[DFT-r2SCAN] wurtzite cadmium telluride: unit cell volume = 139.9 Å³, number of formula units Z = 2
[DFT-PBEsol] CuAu-ordered InGaP2 (P-4m2): volume of the unit cell = 90.51 Å³, number of formula units Z = 1, volume per atom = 22.63 Å³
[DFT-r2SCAN] W3GeSi5 (Fmm2): unit cell volume (Z = 4) = 493.2 Å³
[DFT-r2SCAN] KHgTaTe₄ (I222, no. 23): unit cell volume (14 atoms) = 552.7 Å³, volume per atom = 39.48 Å³
[r²SCAN+rVV10] Zn₅S₂SeTe₂ (Cm, no. 8): cell volume V = 464.0 Å³, number of formula units Z = 2
[DFT (LDA)] Mg₂STe (P3m1, no. 156): volume of the conventional unit cell = 109.0 Å³, number of atoms in the cell = 4
[DFT-r2SCAN] Rb₂CuFe(CN)₆ (I4/mmm, no. 139): cell volume = 547.5 Å³, number of formula units Z = 2
[DFT-r2SCAN] CsAlTiO₄ (Imm2, no. 44): volume of the unit cell = 515.2 Å³, number of formula units Z = 4
[DFT-r2SCAN] Cs₂K₃NaI₆ (Cm, no. 8): unit-cell volume (Z = 2) = 1126 Å³, volume per atom = 46.94 Å³
[DFT-r2SCAN] In₃B₄ (R3̄m, no. 166): conventional cell volume (hexagonal axes, 63 atoms) = 1018 Å³
[DFT-r2SCAN] Mg₂Ga (P6̄2c, no. 190): cell volume = 353.3 Å³, number of atoms in the cell = 18, volume per atom = 19.63 Å³
[DFT-r2SCAN] Na₂Zn₃O₄ (C2/c, no. 15): unit cell volume = 441.0 Å³, number of atoms in the cell = 36
[PBE+U] Gd₂Cu₄Ge₃Si (P4mm, no. 99): conventional cell volume (10 atoms) = 170.7 Å³, volume per atom = 17.07 Å³
[r²SCAN+rVV10] C₁₀H₆Cl₄O₂P₂ (P2₁, no. 4): volume of the unit cell (Z = 2) = 658.1 Å³, volume per atom = 13.71 Å³
[DFT-PBEsol] CuAl₃As₂Se₂ (P4̄m2, no. 115): volume of the conventional unit cell = 176.4 Å³, number of formula units Z = 1, volume per atom = 22.06 Å³
[r²SCAN+rVV10] Hf2Bi (I4/mmm): unit cell volume = 275.0 Å³, number of formula units Z = 4, volume per atom = 22.92 Å³
[DFT (LDA)] BaSrPt₂Pb₆ (Amm2, no. 38): volume of the unit cell (20 atoms) = 569.3 Å³, volume per atom = 28.46 Å³
[DFT-PBE] ZnAl6SiN8 (Pm): volume of the conventional unit cell (16 atoms) = 170.3 Å³
[DFT-r2SCAN] Sc5Se6 (C2/m): volume of the conventional unit cell (Z = 2) = 481.1 Å³
[DFT-r2SCAN] La2FeNi3As4 (P-4m2): unit cell volume (10 atoms) = 173.0 Å³
[PET-MAD-S 1.6 (machine-learned potential)] scandium fluoride (Pm3̄m, no. 221): cell volume = 65.47 Å³, number of formula units Z = 1
[MACE-MPA-0 (machine-learned potential)] Cu₂In₂SnSb (P4̄m2, no. 115): cell volume V (6 atoms) = 137.4 Å³
[r²SCAN+rVV10] Li₇YbBi₃ (I4mm, no. 107): cell volume (Z = 2) = 467.7 Å³
[PET-OMat-S (machine-learned potential)] La₂PdPtIn₂N₂ (P2₁/m, no. 11): unit cell volume = 320.8 Å³, number of formula units Z = 2, volume per atom = 20.05 Å³